Calculated properties

Within r²SCAN+rVV10, TcCu2CsBr8 (C2/m) is found to have a shortest Cu–Br distance of 2.29 angstrom, a shortest Tc–Br distance of 2.52 angstrom and a shortest Cs–Br distance of 3.62 angstrom.

Within DFT (r2SCAN), non-crystalline Ni41Cu24Al23P12 (at.%) (remark: a learned potential made the glass) is found to have a harmonic cV at 500 K of 0.487 kJ/(kg K) and a harmonic cV at 600 K of 0.493 kJ/(kg K).

Within hybrid DFT (HSE06), Ti2PuLi3S6 (C2/m) is found to have a theoretical E_gap of 0.90 eV.

Co8Nb (I4/mmm) was studied in DFT (r2SCAN), where its D(EF) equals 0.82 per eV per atom.

Within r²SCAN+rVV10, Ca2MgSn3Te6 (C2/m) is found to have an energy above the convex hull of 62 meV atom⁻¹, a cohesion energy of 3.53 eV per atom, a theoretical density of 5.41 g/cm³ and a DFT+SOC formation energy of -0.881 eV per atom.

Within DFT (r2SCAN), TiDyGe (P4/nmm) is found to have an elastic shear modulus of 59.6 GPa, a Young's modulus of elasticity of 147 GPa, a lateral contraction ratio ν of 0.24, a theoretical density of 7.49 g/cm³, a B of 93.2 GPa and a universal anisotropy index A^U of 0.67.

Within hybrid DFT (HSE06), GaInBa6O10 (I-42m) (ε_biax = +3% in the (001) plane) is found to have a V/N of 18.3 Å3/atom.

Within HSE06 with spin–orbit coupling, electrons in SrAg2SnSe4 (I222) is found to have a maximum PF/τ at 300 K with a Seebeck coefficient of at least 100 μV/K in magnitude of 2.2 ×10¹⁰ W/(m K² s), a maximum PF/τ at 600 K with a Seebeck coefficient of at least 100 μV/K in magnitude of 6.1 ×10¹⁰ W/(m K² s) and a maximum PF/τ at 900 K with a Seebeck coefficient of at least 100 μV/K in magnitude of 20 ×10¹⁰ W/(m K² s).

Within DFT (PBEsol), Al4GaN5 (Immm) (-3.6% biaxial strain in the (001) plane) (remark: without LO-TO splitting) is found to have a highest-frequency Γ mode without LO–TO splitting of 801 cm^-1.

Cobalt interstitial migration in rutile tin dioxide (doubly positive, unpaired electrons: 3) was studied in hybrid DFT (HSE06), where its migration energy along [0 0 1] equals 0.23 eV.

LaTeCl (P4/nmm) was studied in r²SCAN+rVV10, where its mean La on-site force constant equals 95 N/m, its mean Te on-site force constant equals 77 N/m and its mean Cl on-site force constant equals 75 N/m.

Within DFT (r2SCAN), ZrAg2TeO6 (R-3) is found to have an energy above the convex hull of 2 meV atom⁻¹, a cohesion energy of 4.67 eV per atom, a theoretical density of 7.16 g/cm³ and a DFT+SOC formation energy of -1.587 eV per atom.

Within DFT (r2SCAN), ThSiSe (I4/mmm) ([110], [001] shear strain component = +1.5%) (remark: without LO-TO splitting) is found to have a highest-frequency Γ mode without LO–TO splitting of 313 cm^-1.

Ge substituting for P (3-fold site) in Ca3Cu2Zn2P4 (P-3m1) (1 in 12) was studied in DFT (r2SCAN), where its a-axis length equals 4.016 angstrom, its c equals 14.83 angstrom, its average nearest-neighbor distance at the 3-coordinate dopant site equals 2.380 angstrom and its lattice volume change on a per-atom basis equals 1.150 %.

Within r²SCAN with HSE06 band edges, C on N's site in CdGeN2 (I-42d) is found to have a (+3/+2) CTL above the VBM of 0.15 eV, a (+3/+2) CTL below the CBM of 1.87 eV, a (0/-1) CTL above the VBM of 1.48 eV and a (0/-1) CTL below the CBM of 0.54 eV.

Within r²SCAN+rVV10, scandium oxychloride (Pmmn) is found to have a phonon free energy at 50 K of 56 meV atom⁻¹, a phonon free energy at 100 K of 54 meV atom⁻¹, a phonon free energy at 200 K of 42 meV atom⁻¹, a phonon free energy at 298 K of 23 meV atom⁻¹, a phonon free energy at 600 K of -75 meV atom⁻¹ and a phonon free energy at 1000 K of -262 meV atom⁻¹.